First-principles data

Within r²SCAN, Mg3YLu2Rh2Au [Amm2] is found to have a conventional cell volume of 369.8 Å³ and a number of formula units Z of 2.

Within r2SCANh, O4PdTi [Pmn21] is found to have a conventional cell volume (12 atoms) of 123.6 Å³ and a volume per atom of 10.30 Å³.

Within r2SCAN+rVV10, ideal beta-cristobalite beryllium fluoride is found to have a conventional cell volume of 360.2 Å³ and a number of formula units Z of 8.

BaCaTi2N4 [P4mm] was studied in HSE06, where its conventional cell volume equals 117.2 Å³, its number of formula units Z equals 1 and its volume per atom equals 14.65 Å³.